formula, space group, theory, result
Sr2MgGa4Sn3, P-4m2, r2SCAN, unsigned quadrupole coupling constant (QCC) of Mg 3.87 MHz; max. NQR freq. (Mg) 1.16 MHz
NaKCl₂, R-3m, r²SCAN+rVV10, unsigned quadrupole coupling constant (QCC) of Na 0.643 MHz; max. NQR freq. (Na) 0.322 MHz; Vzz(Cl) -0.171 ×10²¹ V/m²; ηQ(Cl) 0.00; unsigned quadrupole coupling constant (QCC) of Cl 0.338 MHz; max. NQR freq. (Cl) 0.169 MHz
UGa₂BaCl₈, Pmmm, r²SCAN+rVV10, unsigned quadrupole coupling constant (QCC) of Ga 7.24 MHz; max. NQR freq. (Ga) 3.89 MHz
Pd₉Mn₂Ta, P4/mmm, r2SCAN, unsigned quadrupole coupling constant (QCC) of Mn 4.50 MHz; max. NQR freq. (Mn) 1.35 MHz